Calculated properties

[hybrid DFT (HSE06)] Mo2RuIr5Al4 in I4/mmm, +1.6% strain applied along the [100] axis: N(E) within ~0.4 eV of E_F = 0.207 states/eV per atom, strain energy = 4.377 meV/atom, σ (uniaxial, tension positive) = 6.275 GPa
[HISS+SOC] ordered Sn0.25Si0.75 in P3m1, at the lattice parameters of GeSi3: N(E) within ~0.4 eV of E_F = 0.051 states/eV per atom
[HISS] Cu4Zn8Sn in C2/m, Hg substituting for Zn (14-fold site), 1 in 16: N(E) within ~0.4 eV of E_F = 0.236 states/eV per atom
[HISS] Mg2ScAu4Al in R-3m, neutral Au_Al, 32-atom simulation cell: N(E) within ~0.4 eV of E_F = 0.320 states/eV per atom
[mBEEF] LiYCu2P2 in P-3m1: N(E) within ~0.4 eV of E_F = 0.063 states/eV per atom
[vdW-DF-C09] Zr4HfMoN6 in C2/m: N(E) within ~0.4 eV of E_F = 0.327 states/eV per atom
[DFT (r2SCAN)] Hf2ZrNbN4 in Pmm2, neutral v_Nb, 32-atom simulation cell: N(E) within ~0.4 eV of E_F = 0.286 states/eV per atom
[N12] Sn3Ge3Si in Imm2, neutral Si_i, 28-atom simulation cell: N(E) within ~0.4 eV of E_F = 0.197 states/eV per atom
[DFT (LDA)] Mg3CuAl3Ge2 in P31m, Bi_Ge, 1/6 substitution: N(E) within ~0.4 eV of E_F = 0.284 states/eV per atom
[BLYP] C15 TaCo2 in Fd-3m: N(E) within ~0.4 eV of E_F = 1.508 states/eV per atom, degree of spin polarisation around E_F = -3.38 %, highest spin moment of any atom = 0.094 μ_B
[DFT (r2SCAN)] Sr2Ag4GaSn3 in C222: N(E) within ~0.4 eV of E_F = 0.448 states/eV per atom
[DFT (LDA)] Ni3S4 in Fd-3m: N(E) within ~0.4 eV of E_F = 0.625 states/eV per atom